Calculated properties

hybrid DFT (HSE06) predicts that a pair made of hafnium at the gallium position and carbon at the oxygen position in monoclinic Ga$_2$O$_3$ (remark: the host may rearrange around C_O–Hf_Ga(+2)) has a total magnetic moment in charge state +2 of 1 μB.
hybrid DFT (HSE06) predicts that a pair made of the silicon self-interstitial and a substitutional gallium impurity in Si (remark: Ga_Si–Si_i(+1) has rearranged away from the named sites) has a total magnetic moment in charge state +1 of 0 μB.
hybrid DFT (HSE06) gives a pair made of an oxygen-site vacancy and an oxygen-site vacancy in α-quartz SiO$_2$ (remark: v_O–v_O(+4) may not be converged) a total magnetic moment in charge state +4 of 0 μB.
hybrid DFT (HSE06) gives a pair made of the hydrogen interstitial and boron at the gallium position in GaAs a total magnetic moment in charge state +1 of 0 μB, a total magnetic moment in charge state 0 of 1 μB and a total magnetic moment in charge state -1 of 0 μB.
hybrid DFT (HSE06) predicts that La on Al's site in alpha-Al2O3 (space group R-3c) has a total magnetic moment in charge state +2 of 2 μB, a total magnetic moment in charge state +1 of 1 μB and a total magnetic moment in charge state 0 of 0 μB.
hybrid DFT (HSE06) predicts that Cl on Te's site next to a vacancy of Te in zinc-blende CdTe (space group F-43m) (remark: the host may rearrange around Cl_Te–v_Te(-1)) has a total magnetic moment in charge state -1 of 0 μB.
hybrid DFT (HSE06) gives a pair made of tantalum at the hafnium position and fluorine at the oxygen position in ordered Hf$_{0.5}$Zr$_{0.5}$O$_2$ (space group Pc, No. 7) (long-range-ordered alloy) a total magnetic moment in charge state +2 of 0 μB, a total magnetic moment in charge state +1 of 1 μB and a total magnetic moment in charge state -2 of 0 μB.
hybrid DFT (HSE06) predicts that a pair made of an oxygen-site vacancy and phosphorus at the germanium position in alpha-quartz GeO$_2$ (remark: P_Ge–v_O(0) is lower with its parts further apart) has a total magnetic moment in charge state 0 of 1 μB.